Computed values

compound; symmetry; functional; drift velocity of electrons in an electric field of 100 kV/cm [10⁷ cm/s]
monoclinic MgCd₂Te₃; Cc, #9; ensemble Monte Carlo (on r²SCAN's valleys corrected by HSE06); 0.64